Computed values

When BiLaSr2O6 [R-3] is calculated with GGA-PBEsol, the conventional cell volume (hexagonal axes) is 479.0 Å³ and the number of atoms in the cell is 30.
We ran r2SCAN+rVV10 on RuHgCu2Se4 [R-3m] and found that its conventional cell volume (hexagonal axes, 24 atoms) is 516.5 Å³.
When Mg2SrBa5Si4O16 [C2] is calculated with r²SCAN, the conventional cell volume is 789.6 Å³, the number of formula units Z is 2 and the volume per atom is 14.10 Å³.
We ran r2SCAN+rVV10 on GaPtV [P63/mmc] (remark: not the ground state; doubtful) and found that its conventional cell volume is 85.15 Å³, its number of atoms in the cell is 6 and its volume per atom is 14.19 Å³.
When NbCu2NaS4 [P-42m] is calculated with r2SCAN+rVV10, the conventional cell volume (8 atoms) is 189.7 Å³.
When Ta3HfSi4 [Pm] is calculated with GGA-PBEsol, the conventional cell volume (Z = 1) is 123.8 Å³.
We ran GGA-PBE on Ga3SbAs2 [I-4m2] and found that its conventional cell volume (Z = 2) is 309.7 Å³ and its volume per atom is 25.81 Å³.
When Ag4PdYb [F-43m] is calculated with r²SCAN, the conventional cell volume (Z = 4) is 455.6 Å³.
We ran r²SCAN on Hg3Sb [Pmmm] and found that its conventional cell volume (Z = 1) is 104.7 Å³ and its volume per atom is 26.17 Å³.
We ran SG4 on Cd2GeO4 [I-42d] and found that its conventional cell volume (Z = 4) is 403.5 Å³.
We ran r2SCAN+D4 on ZrLa2S5 [Pnma] and found that its conventional cell volume (Z = 4) is 702.4 Å³.
We ran PET-MAD-S 1.6 (machine-learned potential) on trirutile Li2GeF6 and found that its conventional cell volume is 181.3 Å³ and its number of formula units Z is 2.
We ran r2SCANh on Sr2Nb2O7 [Cmc21] and found that its conventional cell volume (Z = 4) is 606.8 Å³ and its volume per atom is 13.79 Å³.
We ran GGA-PBEsol on NiFeMn4B4 [C2/m] and found that its conventional cell volume is 170.6 Å³ and its number of atoms in the cell is 20.
We ran r²SCAN on Ga3Pd4Y [P63/mmc] and found that its conventional cell volume is 264.6 Å³ and its number of atoms in the cell is 16.
When CuAgAu [I4mm] is calculated with HSE, the conventional cell volume (6 atoms) is 94.68 Å³.
When BeCuPd [P4/mmm] is calculated with r²SCAN, the conventional cell volume (Z = 4) is 135.4 Å³.
When Li2SrSe2 [P-3m1] is calculated with PBEsol+D3(BJ), the conventional cell volume is 108.0 Å³ and the number of atoms in the cell is 5.
We ran r²SCAN on HgCdSSe [Pmm2] and found that its conventional cell volume (4 atoms) is 109.6 Å³ and its volume per atom is 27.40 Å³.
When Y2Mn2O7 [Fd-3m] is calculated with SevenNet-l3i5 (machine-learned potential), the conventional cell volume is 1017 Å³, the number of atoms in the cell is 88 and the volume per atom is 11.55 Å³.
When Be2CaSi2 [I4/mmm] is calculated with GGA-PBE, the conventional cell volume is 150.7 Å³, the number of formula units Z is 2 and the volume per atom is 15.07 Å³.
We ran r2SCAN+U+rVV10 on Fe2OCl4 [Pnnm] and found that its conventional cell volume is 318.5 Å³ and its number of atoms in the cell is 14.
We ran r²SCAN on Ti4Mn6GeSi [P-3m1] and found that its conventional cell volume is 166.0 Å³, its number of formula units Z is 1 and its volume per atom is 13.83 Å³.
We ran LDA on tetragonal perovskite ZrSrO3 and found that its conventional cell volume (Z = 4) is 267.1 Å³.